Hf4SnAsN2 (P-6m2) by r2SCAN => colour CIELAB (L*) 80, colour CIELAB (a*) -2, colour CIELAB (b*) 3, colour CIELAB (C*) 4
BiSb₂Te₃ (No. 164) by r2SCAN+rVV10 => colour CIELAB (L*) 88, colour CIELAB (a*) 0.00, colour CIELAB (b*) -3, colour CIELAB (C*) 3
LaScIn6 (P4/mmm) by r2SCAN => colour CIELAB (L*) 87, colour CIELAB (a*) -1, colour CIELAB (b*) 5, colour CIELAB (C*) 5
TaNbRh2 (P4/mmm) by r2SCAN => colour CIELAB (L*) 83, colour CIELAB (a*) -3, colour CIELAB (b*) 2, colour CIELAB (C*) 3
Co₂NiGe (No. 139) by r2SCAN => colour CIELAB (L*) 81, colour CIELAB (a*) 1, colour CIELAB (b*) 1, colour CIELAB (C*) 2
Hf2RuSi2 (C2/m) by r2SCAN => colour CIELAB (L*) 75, colour CIELAB (a*) 0.00, colour CIELAB (b*) 1, colour CIELAB (C*) 1
FePd2 (P-3m1) by r2SCAN => colour CIELAB (L*) 82, colour CIELAB (a*) 2, colour CIELAB (b*) 0.00, colour CIELAB (C*) 2
Ca2Pd5As2 (P4/mmm) by r2SCAN => colour CIELAB (L*) 79, colour CIELAB (a*) -1, colour CIELAB (b*) 5, colour CIELAB (C*) 5
rocksalt ScSb (No. 225) by r2SCAN+rVV10 => colour CIELAB (L*) 72, colour CIELAB (a*) 1, colour CIELAB (b*) 0.00, colour CIELAB (C*) 1
La₂AgZn₂ (No. 127) by r2SCAN => colour CIELAB (L*) 85, colour CIELAB (a*) -2, colour CIELAB (b*) 4, colour CIELAB (C*) 5
YSc₄Rh₅ (No. 123) by r2SCAN => colour CIELAB (L*) 74, colour CIELAB (a*) 4, colour CIELAB (b*) 21, colour CIELAB (C*) 21
FeGaAl (I4mm) by r2SCAN => colour CIELAB (L*) 76, colour CIELAB (a*) 3, colour CIELAB (b*) -4, colour CIELAB (C*) 5
CaYNi₂ (No. 160) by r2SCAN+rVV10 => colour CIELAB (L*) 75, colour CIELAB (a*) 2, colour CIELAB (b*) -1, colour CIELAB (C*) 2
Y₄B₃C₄ (No. 2) by r2SCAN => colour CIELAB (L*) 63, colour CIELAB (a*) 0.00, colour CIELAB (b*) 2, colour CIELAB (C*) 2
WCo₃ (No. 139) by r2SCAN => colour CIELAB (L*) 81, colour CIELAB (a*) 1, colour CIELAB (b*) -4, colour CIELAB (C*) 4
Sc₅Pd₄Si₆ (No. 71) by r2SCAN => colour CIELAB (L*) 76, colour CIELAB (a*) -1, colour CIELAB (b*) 1, colour CIELAB (C*) 1
SrCaNiGa (R3m) by r2SCAN+rVV10 => colour CIELAB (L*) 82, colour CIELAB (a*) -3, colour CIELAB (b*) 7, colour CIELAB (C*) 8
BaRhAl (No. 62) by r2SCAN => colour CIELAB (L*) 78, colour CIELAB (a*) 1, colour CIELAB (b*) 2, colour CIELAB (C*) 2
Ti₄MnBe₃ (No. 123) by r2SCAN => colour CIELAB (L*) 79, colour CIELAB (a*) 0.00, colour CIELAB (b*) -1, colour CIELAB (C*) 1
VMnFe₂ (No. 216) by r2SCAN => colour CIELAB (L*) 81, colour CIELAB (a*) -3, colour CIELAB (b*) 4, colour CIELAB (C*) 5
SrPdAl (No. 57) by r2SCAN => colour CIELAB (L*) 82, colour CIELAB (a*) -2, colour CIELAB (b*) 5, colour CIELAB (C*) 5
Y2RhCu (Amm2) by r2SCAN => colour CIELAB (L*) 78, colour CIELAB (a*) 0.00, colour CIELAB (b*) 1, colour CIELAB (C*) 1
Au₆InSn (No. 123) by r2SCAN => colour CIELAB (L*) 88, colour CIELAB (a*) 3, colour CIELAB (b*) 10, colour CIELAB (C*) 10
La₂Au₇Al₃ (No. 10) by r2SCAN => colour CIELAB (L*) 79, colour CIELAB (a*) -2, colour CIELAB (b*) 13, colour CIELAB (C*) 13
Nb₃Ge (No. 82) by r2SCAN => colour CIELAB (L*) 79, colour CIELAB (a*) 1, colour CIELAB (b*) 2, colour CIELAB (C*) 2
MgCuAuIn (No. 216) by r2SCAN => colour CIELAB (L*) 88, colour CIELAB (a*) -1, colour CIELAB (b*) -5, colour CIELAB (C*) 5
Pd₄Al₃Si (No. 146) by r2SCAN => colour CIELAB (L*) 77, colour CIELAB (a*) -2, colour CIELAB (b*) 3, colour CIELAB (C*) 3
La₆As₃P₂S (No. 12) by r2SCAN+rVV10 => colour CIELAB (L*) 62, colour CIELAB (a*) 3, colour CIELAB (b*) 1, colour CIELAB (C*) 3
VMn₆Ge (No. 123) by r2SCAN => colour CIELAB (L*) 72, colour CIELAB (a*) 4, colour CIELAB (b*) 1, colour CIELAB (C*) 4
In2GaSn3 (C2/m) by r2SCAN => colour CIELAB (L*) 96, colour CIELAB (a*) 0.00, colour CIELAB (b*) 0.00, colour CIELAB (C*) 0.00
Rh₄Pt₄Sn (No. 139) by r2SCAN => colour CIELAB (L*) 87, colour CIELAB (a*) -1, colour CIELAB (b*) 3, colour CIELAB (C*) 3
La₃Te₂S (No. 164) by r2SCAN+rVV10 => colour CIELAB (L*) 51, colour CIELAB (a*) 12, colour CIELAB (b*) 8, colour CIELAB (C*) 14